Computed values

r²SCAN run on MnPt4Al3 [R-3m] finished: unscreened plasma energy of free electrons = 6.08 eV, least unscreened plasma energy over polarisations = 5.03 eV, lowest plasmon = 19.68 eV, plasmonic quality −ε1/ε2 at 633 nm = 0.89, sunlight absorbed by an opaque piece = 32 %, daylight through a 10 nm film = 43 %
r2SCAN+rVV10 run on Ba3In2As4 [C2/c] finished: rms displacement along one axis at 298 K (Ba) = 0.122 Å, rms displacement along one axis at 298 K (In) = 0.104 Å, rms displacement along one axis at 298 K (As) = 0.107 Å
r²SCAN run on Ta2W2S7Se [P3m1, no. 156] (remark: doubtful: it includes the strain energy of another functional's geometry) finished: formation energy = -0.85 eV per atom
r²SCAN run on SmPd5Ag4 [P-4m2, no. 115] finished: formation energy = -0.38 eV per atom
r²SCAN run on Sc6PdCu5 [Cmmm, no. 65] finished: elastic constant (C11) = 158 GPa, elastic constant (C12) = 66.5 GPa, elastic constant (C13) = 74.4 GPa, elastic constant (C22) = 159 GPa, elastic constant (C23) = 74.1 GPa, elastic constant (C33) = 150 GPa
HSE run on K2SrZn2Se3S [P1, no. 1] finished: volume = 28.6 Å³ per atom
r2SCAN shifted to the HSE06 gap run on Zn2Ge3O8 [P4332, no. 212] finished: refractive index at long wavelengths = 1.85, electronic permittivity = 3.42, refractive index at 589 nm = 1.87, Abbe number = 47, onset of direct absorption at 1 per μm = 4.81 eV, computed onset above band gap = 0.22 eV
r²SCAN run on Y2Rh3Zn [R-3m, no. 166] finished: states at the Fermi level = 0.60 per eV per atom
r2SCAN+rVV10 run on CsAg3Hg2SnAs4Se12 [C2, no. 5] finished: volume = 28.2 Å³ per atom
r²SCAN run on Co3Ni [Pmmn, no. 59] finished: shear modulus = 112 GPa, Young's modulus = 288 GPa
HSE run on Hf3RuPd2, slab cut parallel to the (110) plane, approximately 9 Å thick finished: density of states within about 0.2 eV of the Fermi level = 0.485 states/eV per atom
r²SCAN run on RbClO3 (rubidium chlorate) [R3m, no. 160] finished: gap slope with pressure = -90.9 meV/GPa, computed gap slope with log volume = 1.76 eV, computed least direct gap slope with log volume = 1.76 eV, hydrostatic bulk modulus = 19.4 GPa
r²SCAN run on HfPd2Bi [P4/mmm, no. 123] finished: absorption of a small sphere in water (400 to 700 nm) = 14 μm²/μm³, absorption of a small sphere in water (700 to 1350 nm) = 4.8 μm²/μm³
r2SCAN with HSE06 band edges run on InAlN2 [Pna21], Mn on In's site, in equilibrium with the phases into which the crystal would decompose finished: formation energy with Fermi level at valence band top (charge +4) = -0.24 eV, formation energy with Fermi level at valence band top (charge +1) = -0.20 eV, formation energy with Fermi level at valence band top (charge -1) = 3.25 eV
r2SCAN+rVV10 run on SrGa2Br8 [C2/m, no. 12] finished: energy above hull = 35 meV/atom, cohesive energy = 3.12 eV/atom, density = 3.88 g/cm³
HSE06+D3 run on Ag2MgGeTe4 [I-4, no. 82] finished: magnetic moment = 0.00 μB per atom